DFT results

We ran PBE+U linear response, Monte Carlo on KCoO2 (space group I-42d, no. 122) (transition: Néel) and found that its AFM transition temperature T_N from linear-response Jij is 706 K.
When α-Fe2O3 (space group R-3c, no. 167) is calculated with r2SCAN linear response, Monte Carlo, the AFM transition temperature T_N from linear-response Jij is 1104 K. When it is measured, the Néel temperature is 950 K (α, to weak ferromagnet).
When CrTiSiO5 (space group C2/c, no. 15) (transition: Néel) is calculated with r2SCAN+U linear response, Monte Carlo, the AFM transition temperature T_N from linear-response Jij is 202 K.
We ran r2SCAN linear response, Monte Carlo on Sr2CrRuO6 (space group Pmma) and found that its AFM transition temperature T_N from linear-response Jij is 414 K.
When K2Ca2CuO2(CO3)2 (space group Fmmm, no. 69) is calculated with r2SCAN linear response, Monte Carlo, the AFM transition temperature T_N from linear-response Jij is 195 K.
When RbCoO2 (space group I-42d, no. 122) (transition: Néel) is calculated with r2SCAN+U linear response, Monte Carlo, the AFM transition temperature T_N from linear-response Jij is 718 K.
We ran r2SCAN+U linear response, Monte Carlo on Sr2MnTcO5 (space group Ima2, no. 46) (transition: Néel) and found that its AFM transition temperature T_N from linear-response Jij is 574 K.
We ran r2SCAN linear response, Monte Carlo on Ruddlesden-Popper K3Ni2F7 and found that its AFM transition temperature T_N from linear-response Jij is 180 K.
We ran r2SCAN linear response, Monte Carlo on Ruddlesden-Popper Sr3Fe2O6 and found that its AFM transition temperature T_N from linear-response Jij is 426 K.
When LiCuFe2Te4 (space group I-42m, no. 121) is calculated with r2SCAN linear response, Monte Carlo, the AFM transition temperature T_N from linear-response Jij is 665 K.
We ran r2SCAN linear response, Monte Carlo on RbFeTe2 (space group C2/c, no. 15) and found that its AFM transition temperature T_N from linear-response Jij is 347 K.
We ran r2SCAN linear response, Monte Carlo on RbPtF3 (space group Pm-3m, no. 221) and found that its AFM transition temperature T_N from linear-response Jij is 795 K.
We ran r2SCAN linear response, Monte Carlo on Co2O(PO4) (space group C2/c) (transition: Néel) and found that its AFM transition temperature T_N from linear-response Jij is 488 K.
We ran r2SCAN linear response, Monte Carlo on K2ZnNiF6 (space group P4/mmm, no. 123) and found that its AFM transition temperature T_N from linear-response Jij is 55 K.
When LaBi3Fe4O12 (space group R3c, no. 161) is calculated with r2SCAN linear response, Monte Carlo, the AFM transition temperature T_N from linear-response Jij is 661 K.
We ran r2SCAN linear response, Monte Carlo on Sr2CuO2Br2 (space group I4/mmm, no. 139) and found that its AFM transition temperature T_N from linear-response Jij is 196 K.